Formula & Symmetry & Method & Plasmonic figure of merit −ε′/ε″ at 633 nm & Total solar absorptance of an opaque surface [%] & Visible light transmittance of a 10 nm film [%] & Hyperbolic bandwidth [eV] & Mean ε2 over 800–2500 nm (interband only, no Drude term) \\
\hline
Y$_2$PdN$_2$ & I4/mmm & r²SCAN & 0.08 & 58 & 51 & 0.00 & 13 \\